At the r²SCAN+U level, double perovskite La2MnO6Ti shows a C_V,m at 50 K of 36 J/(mol K), a C_V,m at 100 K of 92 J/(mol K), a C_V,m at 200 K of 169 J/(mol K), a C_V,m at 298 K of 204 J/(mol K), a C_V,m at 600 K of 236 J/(mol K) and a C_V,m at 1000 K of 244 J/(mol K).

According to PBEsol, As3Cd4Cs (space group P4/mmm, No. 123) has a min. optical phonon freq. at Γ (imag. as negative) of 23.21 cm-1, a coefficient of linear expansion at 300 K averaged over the three principal axes of 23.48 10⁻⁶/K, a macroscopic Grüneisen parameter at 300 K of 1.360, a heat capacity at 300 K under constant pressure of 200.40 J/(mol K) and an entropy at 298.15 K of 376.56 J/(mol K).

At the PBEsol+DMFT level, CoGa3La3Sn2 (space group P-62m, No. 189) shows a Sommerfeld coefficient γ of 12.690 mJ/(mol K²).

According to PET-OMAD-S (machine-learned potential), NiAs-type NiTe (space group P63/mmc, No. 194) has an entropy at 298.15 K of 78.38 J/(mol K). Measurements on it find a standard entropy of 80.1 J/(mol K) (298 K).